Q: What does DFT-r2SCAN give for V5In (Cmmm)?
A: The energy above hull is 17 meV/atom, the cohesive energy is 4.30 eV/atom, the states at Fermi level is 0.59 per eV per atom, the unenhanced Sommerfeld coefficient is 8.28 mJ/(mol K²) and the density is 6.86 g/cm³.

Task: estimate the DFT-r2SCAN result for Zn3In5 (Cmmm).
Answer: energy above hull 130 meV/atom, cohesive energy 1.93 eV/atom, states at Fermi level 0.37 per eV per atom, unenhanced Sommerfeld coefficient 6.88 mJ/(mol K²) and density 7.29 g/cm³

Task: estimate the PBEsol+DMFT result for a 2D slab of cobalt monotelluride (CoTe) (P4/nmm) (2 layers).
Answer: electronic heat capacity coefficient γ 8.320 mJ/(mol K²)

Task: estimate the r²SCAN+U result for Sr2Mn2O5 (Pbam).
Answer: isochoric heat capacity (50 K) 26.1 J/(mol K), isochoric heat capacity (100 K) 81.0 J/(mol K), isochoric heat capacity (200 K) 150.3 J/(mol K), isochoric heat capacity (298 K) 181.8 J/(mol K), isochoric heat capacity (600 K) 211.5 J/(mol K) and isochoric heat capacity (1000 K) 219.6 J/(mol K)

Task: estimate the r²SCAN, harmonic, at constant volume result for Y10TiB16O3 (P-3m1).
Answer: harmonic heat capacity at 298 K by r2SCAN 552 J/(mol K)

Q: What does PBEsol+DMFT give for LaNiSb (P63/mmc) (+2.4% biaxial strain in the (10-10) plane)?
A: The electronic heat capacity coefficient γ is 4.089 mJ/(mol K²).

Q: What does r²SCAN, harmonic, at constant volume give for Co4Be2GeSi (P4/mmm)?
A: The harmonic heat capacity at 298 K by r2SCAN is 166.4 J/(mol K).

Q: What does DFT-r2SCAN give for CsK2Sc(PO4)2 (P-3m1)?
A: The vibrational entropy (50 K) is 34 J/(mol K), the vibrational entropy (100 K) is 102 J/(mol K), the vibrational entropy (200 K) is 223 J/(mol K), the vibrational entropy (298 K) is 315 J/(mol K), the vibrational entropy (600 K) is 514 J/(mol K) and the vibrational entropy (1000 K) is 679 J/(mol K).